| formula | symmetry | theory | result |
|---|---|---|---|
| RbBF4 | Pnma | DFT (r2SCAN) | root-mean-square displacement of rubidium atoms along a at 298 K 0.149 angstrom; √⟨u_b²⟩ of Rb at 298 K 0.189 angstrom; root-mean-square displacement of rubidium along the c axis at 298 K 0.158 angstrom; root-mean-square displacement of boron atoms along a at 298 K 0.163 angstrom; √⟨u_b²⟩ of B at 298 K 0.174 angstrom; root-mean-square displacement of boron along the c axis at 298 K 0.157 angstrom |
| Ba3AuZn3 | C2/m | DFT (r2SCAN) | DOS at E_F with SOC 0.74 per eV per atom |
| EuZn(OH)4·H2O | P-1 | DFT (r2SCAN) | calculated band-gap energy 0.0 eV |
| HfZrSb | I4/mmm | DFT (r2SCAN) | bulk elastic modulus 119 GPa |